With HSE06 hybrid DFT, we obtain for cubic perovskite CsF3Mg a total magnetic moment per atom of 0.00 μB/atom.